First-principles data

[AMSET in r²SCAN] AgCd2InSe4 [Pmn2_1], temperature: 300, carriers: electrons, doping: 19: μe (AMSET, 300 K) = 646 cm2/V·s, n-type Seebeck coefficient S (10¹⁹ cm⁻³, 300 K, AMSET) = -73 uV/K, AMSET power factor at 300 K and optimal electron doping = 5.6 μW/(cm K²)
[AMSET (r²SCAN's bands fitted to HSE06's, with spin-orbit coupling)] Ba2AsI [R-3m]: μe (AMSET, 300 K) = 24 cm2/V·s, AMSET power factor at 300 K and optimal electron doping = 22.0 μW/(cm K²), n-type Seebeck coefficient S (10¹⁹ cm⁻³, 300 K, AMSET) = -303 uV/K, electrical conductivity σ calculated with AMSET for 10¹⁹ cm⁻³ electron doping at 300 K = 98 S/cm, peak n-type ZT at 300 K with an assumed lattice thermal conductivity = 0.43, AMSET-calculated n-type mobility at 300 K along the axis with the second-highest mobility = 24 cm2/V·s
[AMSET in r²SCAN with spin-orbit coupling] Rb4OBr2 [I4/mmm], temperature: 300, carriers: electrons, doping: 19: μe (AMSET, 300 K) = 10 cm2/V·s, n-type Seebeck coefficient S (10¹⁹ cm⁻³, 300 K, AMSET) = -182 uV/K, AMSET power factor at 300 K and optimal electron doping = 2.7 μW/(cm K²)
[AMSET in r²SCAN with spin-orbit coupling] vacancy-ordered double perovskite Cs2PdBr6 [Fm-3m], temperature: 300, carriers: electrons, doping: 19: μe (AMSET, 300 K) = 11 cm2/V·s, n-type Seebeck coefficient S (10¹⁹ cm⁻³, 300 K, AMSET) = -327 uV/K, AMSET power factor at 300 K and optimal electron doping = 12.3 μW/(cm K²)